- CaBN [Pnma]: r²SCAN unit-cell volume 172.0 Å³, number of formula units Z 4, volume per atom 14.33 Å³
- GeC₂N₄ [Pn-3m]: MACE-MPA-0 (machine-learned potential) unit-cell volume (14 atoms) 338.6 Å³
- Lu₂GeTe [I-42d]: GGA-PBEsol unit-cell volume (Z = 4) 552.2 Å³, volume per atom 34.51 Å³
- Sr4Zn2SbAsBi2 [Cm]: PET-OMAD-S (machine-learned potential) unit-cell volume 624.4 Å³, number of formula units Z 2
- Cs₅KCl₆ [C2/m]: DFT-LDA unit-cell volume 730.2 Å³, number of formula units Z 2
- Ga₂Al₂P₃Sb [Pm]: GGA-PBEsol unit-cell volume 177.4 Å³, number of atoms in the cell 8
- Mg₅HgSSe₅ [R3]: PET-MAD-S 1.6 (machine-learned potential) unit-cell volume (hexagonal axes, Z = 3) 945.0 Å³
- CdIn₄As₄S [R3m]: MACE-MPA-0 (machine-learned potential) unit-cell volume (hexagonal axes, 30 atoms) 873.5 Å³, volume per atom 29.12 Å³
- lithium niobate [C2/m]: SevenNet-0 (machine-learned potential) unit-cell volume (20 atoms) 252.0 Å³
- cadmium telluride [P4/nmm]: GGA-PBE unit-cell volume (4 atoms) 143.4 Å³
- Ca3MgTe4 [I4/mmm]: r²SCAN unit-cell volume (32 atoms) 994.6 Å³
- TlSbS2 [P-1]: r²SCAN unit-cell volume 217.8 Å³, number of formula units Z 2
- CdCl2-type ferrous chloride: r2SCAN+D3 (remark: D3 may have made this false) unit-cell volume (hexagonal axes) 190.4 Å³, number of atoms in the cell 9
- La₃RuIn [P6₃/mmc]: r²SCAN unit-cell volume 301.2 Å³, number of formula units Z 2
- TlFeBr₃ [Imma]: r²SCAN unit-cell volume 559.4 Å³, number of atoms in the cell 20, volume per atom 27.97 Å³
- K₅Ag₃ [P3m1]: GGA-PBE unit-cell volume 418.7 Å³, number of formula units Z 1
- Na3PO4 [Pnma]: r²SCAN unit-cell volume 388.5 Å³, number of atoms in the cell 32
- HfTiSnS6 [Cm]: rev-vdW-DF2 unit-cell volume (18 atoms) 388.0 Å³
- La₂Sc₂InN₅ [C2/m]: PET-OMat-S (machine-learned potential) unit-cell volume 293.4 Å³, number of atoms in the cell 20
- Sr₂RuP [P4/nmm]: r²SCAN unit-cell volume (8 atoms) 256.0 Å³, volume per atom 32.00 Å³
- ordered In₀.₄Al₀.₆P [C2]: r²SCAN unit-cell volume 448.4 Å³, number of atoms in the cell 20
- LiMg3HgAuAl2O8 [P2/m]: r2SCAN+rVV10 unit-cell volume (16 atoms) 162.6 Å³
- ReMn₂Ga [Fm-3m]: r²SCAN (remark: doubtful: the cells may be in different spin or electronic states, so their differences needn't come from the stated change) unit-cell volume 195.5 Å³, number of formula units Z 4
- ordered Hf₀.₂Ti₀.₈N [I4/m]: r²SCAN unit-cell volume (20 atoms) 199.4 Å³, volume per atom 9.970 Å³
- silver arsenide [Pm-3m]: GGA-PBEsol unit-cell volume (4 atoms) 68.06 Å³, volume per atom 17.02 Å³
- PbZn₂O₃ [Immm]: HSE unit-cell volume 151.6 Å³, number of atoms in the cell 12
- Ga₂SSe₂ [Cm]: SevenNet-0 (machine-learned potential) unit-cell volume (10 atoms) 248.9 Å³
- Ca4AgAu3Pb8 [I-42m]: GGA-PBEsol unit-cell volume (32 atoms) 819.9 Å³
- KTlSe [P2₁/m]: r2SCAN+rVV10 unit-cell volume 201.7 Å³, number of atoms in the cell 6, volume per atom 33.61 Å³
- BaAl₂TiO₆ [P4/mmm]: vdW-DF-C09 unit-cell volume 103.6 Å³, number of formula units Z 1
- WFeIr₆ [P4/mmm]: r²SCAN unit-cell volume (Z = 1) 113.4 Å³, volume per atom 14.17 Å³
- otavite (CdCO3) [R-3c]: GGA-PBE unit-cell volume (hexagonal axes, Z = 6) 361.8 Å³